* trigonal B6PAs3Sb2 (No. 156): GAM cell volume (Z = 1) 176.4 Å³, volume per atom 14.70 Å³
* orthorhombic SbSeI (No. 62): PBE+D3 cell volume (Z = 4) 403.1 Å³
* rhombohedral Ca4CdSe5 (No. 166): r2SCAN+rVV10 cell volume (hexagonal axes, Z = 3) 753.9 Å³
* monoclinic K3IrF7 (No. 8): r²SCAN cell volume 369.4 Å³, number of atoms in the cell 22, volume per atom 16.79 Å³
* monoclinic CaCdI4 (No. 12): r2SCAN+D3(BJ) cell volume (Z = 2) 460.4 Å³
* TlH2AsO4 (Fdd2): r²SCAN cell volume (64 atoms) 909.4 Å³
* rhombohedral Si7Ge3Sn4 (No. 160): r²SCAN cell volume (hexagonal axes, 42 atoms) 1029 Å³, volume per atom 24.51 Å³
* cubic Na3TaS4 (No. 215): PET-MAD-S 1.6 (machine-learned potential) cell volume 325.2 Å³, number of formula units Z 1
* monoclinic MoSi2O5(AsO4) (No. 7): r2SCAN+U cell volume (Z = 4) 690.6 Å³
* trigonal Sn2GeS3Se3 (No. 156): r2SCAN+D3(BJ) cell volume 212.5 Å³, number of formula units Z 1
* hexagonal Bi2CN2O2 (No. 194): MACE-MPA-0 (machine-learned potential) cell volume 222.4 Å³, number of atoms in the cell 14
* GaAl3As2Bi2 (P3m1): DFT-LDA cell volume (8 atoms) 211.6 Å³, volume per atom 26.45 Å³
* rhombohedral TaNbMoC2 (No. 160): GGA-PBE cell volume (hexagonal axes) 187.8 Å³, number of atoms in the cell 15
* trigonal AuGaTe2 (No. 164): DFT-LDA cell volume 94.21 Å³, number of atoms in the cell 4
* hexagonal Mo2CrHg3B6P12 (No. 189): HSE cell volume 348.5 Å³, number of formula units Z 1
* orthorhombic SrAgIn4 (No. 63): r²SCAN cell volume (24 atoms) 621.6 Å³